Calculated properties

trigonal ordered In0.25Ga0.75P0.75As0.25 in P3m1 by PET-OMat-S (machine-learned potential) -> unit cell volume (8 atoms) 183.8 Å³
WMn3 in Cmcm by DFT (r2SCAN) -> cell volume V 225.8 Å³, number of formula units Z 4
tetragonal PbF4 in I4_1/amd by SevenNet-0 (machine-learned potential) (remark: doubtful: it relaxed to a cell whose proportions differ from the given one's by over 8%) -> unit cell volume 295.0 Å³, number of formula units Z 4
monoclinic AsSb3P2 in Cm by rev-vdW-DF2 -> unit cell volume 314.4 Å³, number of atoms in the cell 12
tetragonal ZnRh2Si2 in P4/mbm by DFT (LDA) -> volume of the unit cell 132.9 Å³, number of atoms in the cell 10, volume per atom 13.29 Å³
La3CuN3 in P4/mmm by DFT (r2SCAN) -> cell volume V 124.2 Å³, number of atoms in the cell 7, volume per atom 17.74 Å³
monoclinic Cr4K2O13 in Pc by r2SCAN+U -> unit cell volume 602.7 Å³, number of formula units Z 2, volume per atom 15.86 Å³
trigonal Co2IrLu3 in P-3m1 by DFT-PBEsol -> unit cell volume (12 atoms) 205.9 Å³
rhombohedral ordered Mg0.8Hg0.2S in R3m by r2SCAN+rVV10 -> volume of the conventional unit cell (hexagonal axes, 30 atoms) 693.3 Å³
monoclinic C20H12N4S4 in C2/c by HSE06+D3(BJ) (remark: doubtful: the cell isn't fully relaxed) -> unit-cell volume (160 atoms) 1760 Å³
rock salt TiC in Fm-3m by SCAN -> volume of the conventional unit cell (8 atoms) 80.81 Å³
trigonal GaIn5Sb5As in P3m1 by PET-OMAD-S (machine-learned potential) -> volume of the unit cell 390.1 Å³, number of atoms in the cell 12
tetragonal Nb3Sr2Ba2O10 in I4/mmm by r2SCAN+rVV10 -> volume of the unit cell 477.0 Å³, number of atoms in the cell 34
monoclinic PbGeN6Br2 in Pm by DFT-PBEsol -> unit-cell volume 173.5 Å³, number of formula units Z 1
trigonal Nb2SrPb3O9 in P-3m1 by SevenNet-0+D3(BJ) (machine-learned potential) -> volume of the conventional unit cell (Z = 1) 241.2 Å³
orthorhombic CdCaBaAs2 in Cmc2_1 by r2SCAN+rVV10 -> unit cell volume (Z = 4) 560.0 Å³, volume per atom 28.00 Å³
Rb2PdHg2Cl8 in C2/m by DFT-PBEsol -> unit cell volume (Z = 2) 717.3 Å³, volume per atom 27.59 Å³
rock salt AgF by DFT (LDA) -> unit cell volume (Z = 4) 109.8 Å³, volume per atom 13.72 Å³
orthorhombic Pt2Pd3NiSi3 in Amm2 by DFT (r2SCAN) -> unit cell volume 249.2 Å³, number of formula units Z 2
ScMgSb in P4/nmm by DFT (r2SCAN) -> volume of the unit cell (6 atoms) 143.7 Å³
cubic SnZrSrBaO6 in F-43m by SevenNet-0 (machine-learned potential) -> cell volume (40 atoms) 587.0 Å³, volume per atom 14.67 Å³
tetragonal Pd2ThSi2 in I4/mmm by DFT (r2SCAN) -> unit cell volume 178.5 Å³, number of atoms in the cell 10, volume per atom 17.85 Å³
rhombohedral ordered ScSi0.5Ge0.5S3 in R3 by HSE06+D3(BJ) -> unit cell volume (hexagonal axes) 611.8 Å³, number of atoms in the cell 30
Rb2CrF6 in Fm-3m by MACE-MPA-0 (machine-learned potential) -> cell volume 740.8 Å³, number of formula units Z 4
orthorhombic NiLiSi2 in Cmcm by DFT (LDA) -> cell volume V (Z = 4) 212.9 Å³, volume per atom 13.31 Å³
tetragonal Ru4TiHf5 in P4/mmm by DFT (r2SCAN) -> unit cell volume 174.4 Å³, number of formula units Z 1
rhombohedral SnLiCl3 in R3c by r2SCAN+rVV10 -> cell volume (hexagonal axes, 30 atoms) 728.7 Å³
orthorhombic GeSi3O8 in Immm by DFT-PBE -> cell volume V 204.2 Å³, number of formula units Z 2, volume per atom 8.509 Å³
monoclinic SnRb2SeTe in P2_1/m by PET-OMat-S (machine-learned potential) -> volume of the conventional unit cell (Z = 2) 446.3 Å³, volume per atom 44.63 Å³
tetragonal PbCuAu2Se4 in I-42m by PET-OMat-S (machine-learned potential) -> cell volume (16 atoms) 426.9 Å³
monoclinic SnSi2Ge3N8 in Pm by DFT (r2SCAN) -> unit cell volume 172.5 Å³, number of formula units Z 1
CaZn3 in Pm-3m by PBEsol+D3(BJ) -> cell volume V 71.68 Å³, number of atoms in the cell 4